First-principles data

With DFT (r2SCAN), we obtain for BaNbVO6 (Pc) a calculated minimum direct band gap of 2.69 eV.
With DFT (r2SCAN), we obtain for SrCu2GeSe4 (Ama2) a V/N of 23.9 Å³ per atom.
With DFT (r2SCAN), we obtain for Pd2TeO6 (P312) a calculated density of 6.86 g/cc and an E_coh of 3.75 eV/atom.
Calculations on LiP3S2 (P-3m1) with DFT (r2SCAN) yield a calculated density of 2.91 g/cc, a ΔE vs. competing phases of 354 meV/atom, an E_coh of 3.13 eV/atom and an electronic density of states at the Fermi level N(EF) of 0.15 per eV per atom.
With DFT (r2SCAN), we obtain for ZrPdZn2 (Cmcm) a V/N of 16.4 Å³ per atom.
With PBEsol+DMFT at 600 K, paramagnetic, we obtain for rutile-type CoO2 (double counting: following, kelvin: 600) an energy gap from paramagnetic DMFT of 0.0 eV, a mass enhancement m*/m from DFT+DMFT of 2.0, a DMFT electronic specific heat coefficient per formula unit of 18.0 mJ/(mol K²), a largest dynamically screened local magnetic moment along a single axis in the paramagnetic phase (DMFT) of 0.6 μB and a maximum DMFT instantaneous local moment √⟨m_z²⟩ of 1.53 μB.
Calculations on B3 BeSe with DFT-PBEsol yield a harmonic average of the effective mass of holes over crystal directions of 0.351 mₑ, a Hill shear modulus of 53.67 GPa, a Young's modulus (Voigt–Reuss–Hill average) of 131.4 GPa, a second-order elastic constant C11 of 130.9 GPa and a second-order elastic constant C12 of 53.79 GPa.
With DFT-PBEsol, we obtain for α-Hf (at 2 gigapascals) a lowest ω_opt(Γ) (< 0 if imaginary) of 77.60 cm⁻¹, a ρab (phonon-limited, 300 K) of 30.27 μΩ·cm, a ρph(300 K) along c of 27.14 μΩ·cm, an electron-phonon interaction constant lambda of 0.412 and an electron mean free path at 300 K of 5.148 nm. In the lab, Hf (P63/mmc) at ambient pressure shows an electron–phonon coupling constant of 0.34 (empirical, from tunnelling, Tc and specific heat). In the lab, Hf (hexagonal, P63/mmc) at ambient pressure shows a resistivity of 32 μΩ cm (single crystal, in the basal plane, 273 K) and a resistivity of 32.7 μΩ cm (single crystal, along c, 273 K).